Computed values

Compound; Symmetry; Method; Result
In₃AlSb₃N; #160; r²SCAN; "volume of the conventional unit cell (hexagonal axes, 24 atoms) 660.7 Å³; volume per atom 27.53 Å³"
Ca4Se3; Pm-3m; optB86b-vdW; "volume of the conventional unit cell 201.4 Å³; number of atoms in the cell 7"
Ni₅Al; #65; GGA-PBEsol; "volume of the conventional unit cell (Z = 2) 128.4 Å³; volume per atom 10.70 Å³"
GaCsTe₂; #140; r2SCAN+rVV10; "volume of the conventional unit cell 583.2 Å³; number of atoms in the cell 16; volume per atom 36.45 Å³"
GeSb₂Se₄; #119; MACE-MPA-0 (machine-learned potential); volume of the conventional unit cell (14 atoms) 371.1 Å³
scheelite-type HfGeO₄; -; GGA-PBEsol; volume of the conventional unit cell (24 atoms) 244.8 Å³
fcc Au; -; MACE-MPA-0 (machine-learned potential); "volume of the conventional unit cell 72.33 Å³; number of atoms in the cell 4"
KSnCl3; Pna21; r2SCAN+rVV10; volume of the conventional unit cell (Z = 4) 613.8 Å³